Crystal  Space group  Case  Theory  Result  measured
hcp hafnium  P6$_{3}$/mmc  +3% shear, axes [0001] and [11-20]  DFT (PBEsol)  lowest optical phonon frequency at Γ (imaginary shown as negative) 76.09 cm-1; electron-phonon coupling constant λ 0.436; 300 K electron mean free path 4.697 nm  unstrained Hf (P63/mmc): electron–phonon coupling constant 0.34 (empirical, from tunnelling, Tc and specific heat)
Cl3 Hg1 Tl1  Pm-3m  -  DFT (PBE)  lowest optical phonon frequency at Γ (imaginary shown as negative) -44.04 cm-1  -
Ga2 In1 O6 Sc1  P-3m1  -  MACE-MPA-0+D3(BJ) (machine-learned potential)  lowest optical phonon frequency at Γ (imaginary shown as negative) 94.73 cm-1  -
B2 N1 P1  P-4m2  -  DFT-LDA  lowest optical phonon frequency at Γ (imaginary shown as negative) 407.6 cm-1  -
β-silicon carbide  -  under biaxial strain of +2.25% in the (110) plane  DFT (PBE)  lowest optical phonon frequency at Γ (imaginary shown as negative) 724.8 cm-1; average high-frequency dielectric constant 7.089; polarization-averaged long-wavelength refractive index 2.662  unstrained SiC (3C, F-43m): electronic permittivity 6.52; unstrained SiC (zincblende, F-43m): refractive index 2.6
B2 CoAl  Pm-3m  +2.25% uniaxial strain along [110]  BLYP  lowest optical phonon frequency at Γ (imaginary shown as negative) 266.3 cm-1  -
hcp strontium  -  -  CHGNet 0.3.0 (machine-learned potential)  lowest optical phonon frequency at Γ (imaginary shown as negative) 43.64 cm-1  -
Au2 Mn1  I4/mmm  in the unit cell of BeAu$_{2}$  DFT (PBE)  lowest optical phonon frequency at Γ (imaginary shown as negative) 113.7 cm-1  -
Mo1 N1 Zr1  P3m1  -  DFT (PBEsol)  lowest optical phonon frequency at Γ (imaginary shown as negative) 160.4 cm-1; phonon resistivity ρ$_{ph}$ perpendicular to c at room temperature 20.35 μΩ·cm; 300 K lattice-scattering resistivity along c 17.13 μΩ·cm; electron-phonon coupling constant λ 0.353; 300 K electron mean free path 7.809 nm  -
ordered ZnS$_{0.5}$Se$_{0.5}$  P-4m2  -  DFT (PBEsol)  lowest optical phonon frequency at Γ (imaginary shown as negative) 77.31 cm-1; average high-frequency dielectric constant 6.755; polarization-averaged long-wavelength refractive index 2.599  -
Al3Zn  Pm-3m  -  DFT (PBE)  lowest optical phonon frequency at Γ (imaginary shown as negative) 124.8 cm-1  -
zinc-blende AlP  F-43m  +2% biaxial strain in the (001) plane  DFT (PBEsol)  lowest optical phonon frequency at Γ (imaginary shown as negative) 419.8 cm-1; direction-averaged lattice contribution to the thermal conductivity at room temperature 82.16 W/m-K; 300 K lattice thermal conductivity (LTC) transverse to the c axis 84.71 W/m-K; lattice contribution to the c-axis thermal conductivity at room temperature 77.05 W/m-K; directionally averaged lattice thermal conductivity at room temperature without isotope scattering 82.16 W/m-K  unstrained AlP (cubic, F-43m): thermal conductivity 92 W/(m K); unstrained AlP (sphalerite, F-43m): thermal conductivity 92 W/(m K) (300 K); unstrained AlP (zincblende, F-43m): thermal conductivity 0.9 W/(cm K)